First-principles data

Cu(111) on a PdS(110) substrate by r2SCAN+rVV10 (remark: this method failed a lab check: work of separation) -> interface separation energy 1.65 J/m²
ordered Mg0.4Zn0.6 (Cmce, orthorhombic) by r2SCAN meta-GGA -> formation energy from the elements -0.1 eV atom⁻¹